r2SCAN gives Co4Ga3Ge in P4/mmm a mean atomic volume of 11.7 Å³/atom.

r2SCAN+rVV10 gives a-Se₃₆As₂₂S₂₂Ga₂₀ (remark: a learned potential made the glass) a harmonic specific heat at 500 K of 0.368 J/(g K) and a harmonic specific heat at 600 K of 0.371 J/(g K).

r2SCAN predicts that Lu₃Au₃Sb₄ in #220 has an average QTAIM atomic volume of Lu of 15.7 Å³, an average QTAIM atomic volume of Au of 25.1 Å³ and an average QTAIM atomic volume of Sb of 28.1 Å³.

r2SCAN+rVV10 predicts that PtSnF6 in C2/m has a Bader partial charge averaged over Pt sites of 1.21 e, a Bader partial charge averaged over Sn sites of 2.83 e and a Bader partial charge averaged over F sites of -0.67 e.

r2SCAN+rVV10 gives the AlN (101̄0)/CaGa₂As₂ (101̄4) interface a W_sep of 1.19 J m-2, a shortest distance across the interface of 2.00 Å and an interface dipole of 0.21 eV.

r2SCAN predicts that CaF2-type CoSi₂(110) surface (ISPIN = 1) has a surface energy per unit area of 1.96 J m-2.

PBEsol gives CoCu3Al4 in P4/mmm (remark: without LO-TO splitting) a highest-frequency Γ mode without LO–TO splitting of 370 cm^-1.

r2SCAN+rVV10 predicts that BiIn2Se4 in I4/m has an E_hull of 82 meV atom⁻¹, a cohesive energy of the solid of 3.18 eV per atom, a density of 6.03 g/cm³ and a formation energy with SOC of -0.494 eV per atom.

PBEsol predicts that Y₂ScInN₄ in #65 (-1.2% biaxial strain parallel to (001)) has a lowest Γ-point phonon frequency excluding acoustic modes (imaginary reported as negative) of 90.94 cm^-1.

r2SCAN predicts that Ca4Bi2O9 in P-3c1 has a high-frequency dielectric constant of 4.05, an ionic dielectric constant ε_ion of 7.01, an index of refraction (n) of 2.01, a birefringence of 0.032, a reflectance R (hν < E_g) of 0.113 and an α_e of 26.1 Å³ per formula unit.

PBEsol gives Ti₂ZnGa₃ in #65 (-0.5% strain applied along the [100] axis) a mean atomic volume of 14.9 Å³/atom.

r2SCAN gives RhIrIn2 in Pmmm an unscreened Drude plasma frequency ħω_p of 5.37 eV, a minimum unscreened plasma energy over polarizations of 4.29 eV, a lowest plasmon excitation energy of 14.78 eV, a solar absorptance α_s (opaque) of 44 %, a visible transmittance T_vis at a film thickness of 10 nm of 31 % and a hyperbolic bandwidth of 0.00 eV.

r2SCAN+rVV10 predicts that RbBa4Sb3O in I4/mcm has a per-atom electron population of the occupied Rb(4p) states of 6.0, an occupied Rb 4p band centre relative to the VBM of -11.68 eV, a per-atom electron population of the occupied Ba(5p) states of 5.9, an occupied Ba 5p band centre relative to the VBM of -13.29 eV, a per-atom electron population of the occupied Sb(5s) states of 1.8 and an occupied Sb 5s band centre relative to the VBM of -8.05 eV.

HSE06 with spin–orbit coupling gives holes in orthorhombic CsAlH₄ (remark: The holes are so heavy that they may hop rather than move in bands, which the calculation assumes) a S (900 K, doping 1e+18 cm⁻³) of 854 uV/K, a S (900 K, doping 1e+19 cm⁻³) of 656 uV/K, a S (900 K, doping 1e+20 cm⁻³) of 458 uV/K and a S (900 K, doping 1e+21 cm⁻³) of 258 uV/K.

In experiments on unstrained GaN (P63mc), the static permittivity is 8.9 (300 K). PBEsol gives wurtzite GaN in P63mc (+1% biaxial strain in the (11-20) plane) a static k value of 10.7.

r2SCAN predicts that Zr₂Au₂Zn₁₅ in #166 has a DOS at E_F with SOC of 0.26 per eV per atom.

MACE-MPA-0 (machine-learned potential) predicts that Co5In3 in Im-3m has a mean atomic volume of 14.3 Å³/atom.

r2SCAN gives Sr₃MoN₄ in #15 a modulus of rigidity (G) of 30.1 GPa, an E-modulus of 79.4 GPa, a Poisson's ratio of 0.32, a density of 4.58 g/cm³, a K of 73.8 GPa and a Ranganathan–Ostoja-Starzewski anisotropy index of 0.83.

r2SCAN with HSE06 band edges predicts that a Sc vacancy in ScVO₄ in #63 (remark: further charges may be stable) has a (+/2+) double donor level above the valence band of 0.94 eV, a (+/2+) double donor level below the conduction band of 3.69 eV, a (-/+) transition level above the valence band of 1.22 eV, a (-/+) transition level below the conduction band of 3.41 eV, a (2-/-) double acceptor level above the valence band of 1.56 eV and a (2-/-) double acceptor level below the conduction band of 3.06 eV.

r2SCAN gives BaCoSi₂ in #59 an incompressibility of 77 GPa.

r2SCAN+rVV10 with HSE06 band edges gives a substitutional Mg impurity at the In site in Ba₄In₂Te₂Se₅ in #127 (growth conditions giving the lowest defect formation energy) (remark: further charges may be stable) a ΔH_f (E_F = E_VBM + E_g/2) of -0.05 eV.

r2SCAN+rVV10 gives Ba₃OSe₂ in #15 a Ba RMS displacement per axis at 298 K of 0.132 Å, an O RMS displacement per axis at 298 K of 0.116 Å and a Se RMS displacement per axis at 298 K of 0.128 Å.

r2SCAN predicts that AgCrZrS₄ in #10 (at T = 300 K) has a 50% quantile of the κ_L-weighted phonon frequency distribution for a 100 nm grain size of 126 cm^-1 and a 90% quantile of the κ_L-weighted phonon frequency distribution for a 100 nm grain size of 256 cm^-1.

r2SCAN predicts that NdNi₄Si in #65 has an interband ε_2 at 0.5 eV of 93, an interband ε_2 at 0.75 eV of 63, an interband ε_2 at 1 eV of 46, an interband ε_2 at 1.25 eV of 36, an interband ε_2 at 1.5 eV of 27 and an interband ε_2 at 2 eV of 17.

r2SCAN+rVV10 shifted to the HSE06 gap gives FeH₃C₄PO₄ in #9 an energy at which direct absorption first reaches 1 per micrometre of 4.87 eV, a calculated energy difference ΔE (absorption onset minus band gap) of 0.05 eV, an energy at which direct absorption first reaches 10 per micrometre of 5.14 eV, a direct optical absorption coefficient α at λ = 589 nm of 0.00 per μm and a theoretical maximum power conversion efficiency of a 0.5 μm thick solar cell from direct absorption of 0.0 %.

HSEsol predicts that a neutral S vacancy (site 1 of 3) in Sb₂SSeTe in #1 (30-site supercell) has a calculated widest band gap in the vicinity of the Fermi level of 0.258 eV and a calculated occupied-unoccupied gap of 0.204 eV.

r2SCAN gives Sc4RuCu2Zn in R-3m a reflectivity (450 nm) of 47 %, a reflectivity (550 nm) of 45 %, a reflectivity (633 nm) of 42 % and a reflectivity (650 nm) of 42 %.

r2SCAN-L predicts that La₅P₄S in #139 (remark: doubtful: it includes the strain energy of another functional's geometry) has a formation energy from the elements of -1.93 eV per atom.

r2SCAN gives the (111) surface of ZnAl2S4 in Fd-3m (ending in half a plane of Al over S) a surface energy per unit area of 0.72 J m-2.

When Cu3AsS4 (Pmn21) is measured, the formation enthalpy is -179 kJ/mol (enargite, 298.15 K). LDA predicts that Cu₃AsS₄ in #31 (remark: doubtful: it includes the strain energy of another functional's geometry) has a formation energy from the elements of -0.31 eV per atom.

In experiments on CdF2 (Fm-3m), the static permittivity is 8.3 (fluorite). PBE0 gives fluorite CdF2 in Fm-3m a static k value of 8.8.

r2SCAN gives La₆TeO₁₂ in #148 a phonon contribution to the Helmholtz free energy (T = 50 K) of 54 meV atom⁻¹, a phonon contribution to the Helmholtz free energy (T = 100 K) of 52 meV atom⁻¹, a phonon contribution to the Helmholtz free energy (T = 200 K) of 41 meV atom⁻¹, a phonon contribution to the Helmholtz free energy (T = 298 K) of 20 meV atom⁻¹, a phonon contribution to the Helmholtz free energy (T = 600 K) of -79 meV atom⁻¹ and a phonon contribution to the Helmholtz free energy (T = 1000 K) of -269 meV atom⁻¹.